Calculated properties

* SrMg3SiN4 (space group I41/a, no. 88), vacancy on the strontium sublattice (VSr): hybrid DFT (HSE06) (remark: further charges may be stable) ε(-2/-1) − E_v 0.64 eV, E_c − ε(-2/-1) 3.12 eV
* LaBiCu2O2S2 (space group P4mm, no. 99), vacancy on the sulfur sublattice (VS), Wyckoff position 1a (0, 0, 0.51): r2SCAN with HSE06 band edges (remark: further charges may be stable) ε(0/+2) − E_v 0.76 eV, E_c − ε(0/+2) 0.66 eV
* sphalerite ZnSe, vacancy on the selenium sublattice (VSe): DFT (r2SCAN) ε(0/+2) − E_v 1.05 eV
* lanthanum zinc aluminum sulfide (La3ZnAlS7) (space group P63, no. 173), vacancy on the sulfur sublattice (VS), Wyck. 6c, x/a = 0.1, y/b = 0.58, z/c = 0.27: DD-RSH-CAM (remark: further charges may be stable) ε(0/+2) − E_v 2.36 eV, E_c − ε(0/+2) 1.32 eV
* MgZnTe2 (space group I-42d), Zn vacancy: hybrid DFT (HSE06) (remark: further charges may be stable) ε(-2/-1) − E_v 0.90 eV, E_c − ε(-2/-1) 1.89 eV
* amorphous AlN, Hf on Al's site, mean over sites: DFT (r2SCAN) (remark: the same calculation in HSE06 failed its lab check in oxides; a learned potential made the glass) ε(0/+1) − E_v 2.37 eV, ε(-1/0) − E_v 2.56 eV, ε(-1/+1) − E_v 2.47 eV
* a-In40O60, calcium-on-indium substitution (CaIn), arithmetic mean over sites: hybrid DFT (HSE06) (remark: this method failed its lab check; a learned potential made the glass) ε(-1/0) − E_v 0.92 eV, E_c − ε(-1/0) 1.20 eV
* Ta2O3(TeO3)2 (space group P21/c, no. 14), tantalum self-interstitial (Ta(i)): hybrid DFT (HSE06) ε(-1/0) − E_v 3.39 eV, E_c − ε(-1/0) 1.28 eV
* amorphous InGaZnO₄, N interstitial defect, site-averaged: hybrid DFT (HSE06) (remark: this method failed its lab check; a learned potential made the glass; often metastable) ε(-2/-1) − E_v 3.71 eV, E_c − ε(-2/-1) -1.02 eV, ε(-3/-2) − E_v 2.78 eV, E_c − ε(-3/-2) -0.09 eV, ε(-3/-1) − E_v 3.24 eV, E_c − ε(-3/-1) -0.55 eV
* hexagonal BN, pair made of a vacancy on the nitrogen sublattice and a beryllium-on-boron substitution (VN–BeB): DFT (r2SCAN) ε(0/+2) − E_v -0.47 eV, ε(-1/0) − E_v 3.83 eV, ε(-2/-1) − E_v 4.97 eV
* CuAlTeSe (space group Cc, no. 9), vacancy on the selenium sublattice (VSe): DD-RSH-CAM ε(0/+2) − E_v 0.62 eV, E_c − ε(0/+2) 2.10 eV, ε(-1/0) − E_v 1.37 eV, E_c − ε(-1/0) 1.35 eV, ε(-2/-1) − E_v 1.94 eV, E_c − ε(-2/-1) 0.78 eV
* copper mercury aluminum selenide (CuHg2AlSe4) (space group I-4, no. 82), vacancy on the copper sublattice (VCu): DD-RSH-CAM ε(-1/0) − E_v 0.02 eV, E_c − ε(-1/0) 1.20 eV
* barium lanthanum zinc sulfide (BaLa2ZnS5) (space group I4/mcm, no. 140), potassium-on-barium substitution (KBa): hybrid DFT (HSE06) ε(-1/+1) − E_v 0.44 eV, E_c − ε(-1/+1) 1.89 eV
* cadmium zinc selenide (Cd2ZnSe3) (space group Imm2, no. 44), fluorine-on-selenium substitution (FSe), on the 2b lattice site at 0, 0.5, 0.72: r2SCAN+rVV10 with HSE06 band edges (remark: further charges may be stable) ε(-1/+1) − E_v 1.66 eV, E_c − ε(-1/+1) 0.05 eV
* chalcopyrite BeSiN2 (space group I-42d), V on Be's site: hybrid DFT (HSE06) ε(+2/+3) − E_v 0.18 eV, E_c − ε(+2/+3) 4.69 eV, ε(+1/+2) − E_v 1.36 eV, E_c − ε(+1/+2) 3.51 eV, ε(0/+1) − E_v 3.92 eV, E_c − ε(0/+1) 0.95 eV
* Ba2Sn3O8 (space group C2/m), Al on Sn's site, site 2a at 0 0 0: hybrid DFT (HSE06) ε(0/+1) − E_v 1.27 eV, E_c − ε(0/+1) 2.60 eV, ε(-1/0) − E_v 1.43 eV, E_c − ε(-1/0) 2.44 eV